Calculated properties

We ran HSE06 on CoGaCrO4 (space group P4122) and found that its calculated E_g^dir is 4.26 eV.
We ran HSE06 on monoclinic cesium osmium hydride Cs2OsH7 (space group C2/c, No. 15) and found that its calculated E_g^dir is 2.28 eV.
When trigonal strontium rhodium vanadium oxide SrRhV2O8 (space group P-3m1, No. 164) is calculated with HSE06, the calculated E_g^dir is 1.14 eV.
We ran GW (G₀W₀@r²SCAN) on hexagonal barium tin oxide BaSn3O4 (space group P-62c, No. 190) and found that its calculated E_g^dir is 3.11 eV, its quasiparticle weight at the valence band maximum is 0.77, its QP weight at the CBM is 0.80, its calculated E_gap with SO coupling is 3.10 eV and its calculated lowest direct bandgap including spin-orbit interaction is 3.10 eV.
When monoclinic ZnSnSbP (space group Cc, No. 9) is calculated with HSE06, the calculated E_g^dir is 0.86 eV and the calculated E_gap with SO coupling is 0.79 eV.
When orthorhombic cesium bismuth oxide Cs5BiO (space group Immm, No. 71) is calculated with HSE06, the calculated E_g^dir is 0.70 eV, the calculated E_gap with SO coupling is 0.37 eV and the calculated lowest direct bandgap including spin-orbit interaction is 0.42 eV.
When V3WSe8 (space group Cm) is calculated with HSE06, the calculated E_g^dir is 0.81 eV.
We ran HSE06 on NaPbNpCl6 (space group P-31c) and found that its calculated E_g^dir is 3.72 eV.
When NiMo2O4 (space group Cc) is calculated with r²SCAN+U, the calculated E_g^dir is 2.03 eV.
When triclinic Fe3F8·2H2O (space group P-1, No. 2) is calculated with r²SCAN+U, the calculated E_g^dir is 0.76 eV.
We ran HSE06 on triclinic C15H8OCl4 (space group P1, No. 1) and found that its calculated E_g^dir is 3.09 eV and its calculated E_gap with SO coupling is 2.99 eV.
When C12H13N7O3 (space group P-1) is calculated with r²SCAN+rVV10, the calculated E_g^dir is 2.53 eV.